Calculated properties

ZrTiMn<sub>2</sub> (P4/mmm) by r²SCAN → mean Zr Bader volume 17.2 Å^3, mean Ti Bader volume 11.9 Å^3, mean Mn Bader volume 19.2 Å^3
Sr<sub>3</sub>Pd<sub>8</sub>Au (R-3m) by r²SCAN → mean Sr Bader volume 17.8 Å^3, mean Pd Bader volume 19.9 Å^3, mean Au Bader volume 23.0 Å^3
LaRu<sub>2</sub>Ge<sub>2</sub> (I4/mmm) by r²SCAN → mean La Bader volume 21.2 Å^3, mean Ru Bader volume 19.0 Å^3, mean Ge Bader volume 17.4 Å^3
C<sub>32</sub>H<sub>24</sub>Cl<sub>2</sub>Cu<sub>2</sub>N<sub>4</sub>O<sub>6</sub> (P-1) by r2SCAN+rVV10 → mean N Bader volume 12.6 Å^3, mean H Bader volume 5.5 Å^3, mean Cu Bader volume 10.8 Å^3, mean C Bader volume 9.7 Å^3, mean O Bader volume 16.6 Å^3, mean Cl Bader volume 33.6 Å^3
SrSn4Te6 (P1) by r2SCAN+rVV10 → mean Sr Bader volume 20.4 Å^3, mean Sn Bader volume 27.5 Å^3, mean Te Bader volume 42.0 Å^3
C<sub>35</sub>H<sub>30</sub>BrFN<sub>4</sub>O<sub>4</sub> (P1) by r2SCAN+rVV10 → mean C Bader volume 9.8 Å^3, mean H Bader volume 6.6 Å^3, mean O Bader volume 17.3 Å^3, mean N Bader volume 12.4 Å^3, mean Br Bader volume 35.6 Å^3, mean F Bader volume 14.5 Å^3
Cr<sub>2</sub>Rh<sub>9</sub>Pd (P4/mmm) by r²SCAN → mean Cr Bader volume 9.5 Å^3, mean Rh Bader volume 14.6 Å^3, mean Pd Bader volume 14.0 Å^3
SrRuZnP (P4/nmm) by r²SCAN → mean Sr Bader volume 20.7 Å^3, mean Ru Bader volume 16.6 Å^3, mean Zn Bader volume 29.1 Å^3, mean P Bader volume 22.0 Å^3
Ti<sub>10</sub>Al<sub>3</sub>Sb<sub>3</sub> (P-62m) by r²SCAN → mean Ti Bader volume 13.4 Å^3, mean Al Bader volume 21.9 Å^3, mean Sb Bader volume 28.2 Å^3
C15b AuBe<sub>5</sub> by r²SCAN → mean Au Bader volume 28.4 Å^3, mean Be Bader volume 2.7 Å^3
Pd<sub>4</sub>PtCu<sub>3</sub> (Immm) by r²SCAN → mean Pd Bader volume 15.0 Å^3, mean Pt Bader volume 17.1 Å^3, mean Cu Bader volume 10.9 Å^3
Cu<sub>2</sub>GeTe<sub>2</sub>S (Imm2) by r²SCAN → mean Cu Bader volume 15.7 Å^3, mean Ge Bader volume 19.2 Å^3, mean Te Bader volume 33.7 Å^3, mean S Bader volume 24.4 Å^3
Ba<sub>3</sub>Ga<sub>2</sub>Pb<sub>2</sub> (Immm) by r²SCAN → mean Ba Bader volume 32.6 Å^3, mean Ga Bader volume 29.1 Å^3, mean Pb Bader volume 48.5 Å^3
ScInAl (P-6m2) by r²SCAN → mean Sc Bader volume 13.1 Å^3, mean In Bader volume 29.8 Å^3, mean Al Bader volume 18.1 Å^3
Ag<sub>2</sub>TeS (Cm) by r2SCAN+rVV10 → mean Ag Bader volume 20.6 Å^3, mean Te Bader volume 29.1 Å^3, mean S Bader volume 22.9 Å^3
Y<sub>3</sub>GeTe<sub>2</sub> (C2/c) by r2SCAN+rVV10 → mean Y Bader volume 16.8 Å^3, mean Ge Bader volume 36.6 Å^3, mean Te Bader volume 40.0 Å^3
La<sub>5</sub>Mg<sub>8</sub>Si<sub>8</sub> (C2/m) by r²SCAN → mean La Bader volume 24.1 Å^3, mean Mg Bader volume 7.3 Å^3, mean Si Bader volume 40.1 Å^3
CaPtZn (P6<sub>3</sub>/mmc) by r²SCAN → mean Ca Bader volume 13.5 Å^3, mean Pt Bader volume 31.2 Å^3, mean Zn Bader volume 17.5 Å^3
SnTaS<sub>4</sub> (C2/m) by r2SCAN+rVV10 → mean Sn Bader volume 15.5 Å^3, mean Ta Bader volume 12.3 Å^3, mean S Bader volume 26.1 Å^3
La8CoRuIr2 (P2/m) by r²SCAN → mean La Bader volume 30.7 Å^3, mean Co Bader volume 30.1 Å^3, mean Ru Bader volume 36.7 Å^3, mean Ir Bader volume 38.1 Å^3
hydromagnesite (Mg<sub>5</sub>(CO<sub>3</sub>)<sub>4</sub>(OH)<sub>2</sub>·4H<sub>2</sub>O) by r2SCAN+rVV10 → mean Mg Bader volume 4.6 Å^3, mean H Bader volume 2.0 Å^3, mean C Bader volume 3.3 Å^3, mean O Bader volume 15.2 Å^3
Cr2Pt5Al (Pbam) by r²SCAN → mean Cr Bader volume 9.6 Å^3, mean Pt Bader volume 18.6 Å^3, mean Al Bader volume 5.0 Å^3
Zr<sub>3</sub>CN<sub>2</sub> (P-3m1) by r²SCAN → mean Zr Bader volume 11.5 Å^3, mean C Bader volume 14.1 Å^3, mean N Bader volume 13.0 Å^3
La<sub>3</sub>Ga<sub>11</sub> (Immm) by r²SCAN → mean La Bader volume 22.7 Å^3, mean Ga Bader volume 20.0 Å^3
Ba<sub>2</sub>CrTaS<sub>6</sub> (R-3m) by r²SCAN → mean Ba Bader volume 26.4 Å^3, mean Cr Bader volume 9.4 Å^3, mean Ta Bader volume 11.6 Å^3, mean S Bader volume 26.2 Å^3
Zr<sub>2</sub>ZnAl (Cmmm) by r²SCAN → mean Zr Bader volume 17.3 Å^3, mean Zn Bader volume 19.8 Å^3, mean Al Bader volume 20.8 Å^3
AgMn<sub>2</sub>Se<sub>4</sub> (Fd-3m) by r²SCAN → mean Ag Bader volume 22.8 Å^3, mean Mn Bader volume 11.1 Å^3, mean Se Bader volume 27.6 Å^3
CoFeV4O12 (P1) by r2SCAN+U → mean Co Bader volume 9.2 Å^3, mean Fe Bader volume 9.3 Å^3, mean V Bader volume 7.4 Å^3, mean O Bader volume 15.9 Å^3
AgAuBi (F-43m) by r²SCAN → mean Ag Bader volume 21.4 Å^3, mean Au Bader volume 23.7 Å^3, mean Bi Bader volume 27.5 Å^3
Pu(HF<sub>2</sub>)F<sub>2</sub> (Cmcm) by r2SCAN+U → mean Pu Bader volume 17.3 Å^3, mean H Bader volume 0.9 Å^3, mean F Bader volume 15.0 Å^3
Ca<sub>7</sub>Ag<sub>3</sub>N<sub>2</sub> (Cmmm) by r²SCAN → mean Ca Bader volume 15.6 Å^3, mean Ag Bader volume 44.2 Å^3, mean N Bader volume 20.3 Å^3
Rb2SrCdBi2 (Pmc21) by r2SCAN+rVV10 → mean Rb Bader volume 30.3 Å^3, mean Sr Bader volume 22.4 Å^3, mean Cd Bader volume 28.9 Å^3, mean Bi Bader volume 54.1 Å^3